Q: What does DFT (r2SCAN) give for Ir2PdZn8 [Immm]?
A: The energy above the ground-state hull is 55 meV per atom, the cohesive energy per atom is 3.01 eV atom⁻¹, the N(EF) is 0.28 per eV per atom, the γ_band is 7.4 mJ/(mol K²), the ρ_calc is 10.68 g/cm3 and the spin-orbit-corrected formation energy per atom is -0.259 eV atom⁻¹.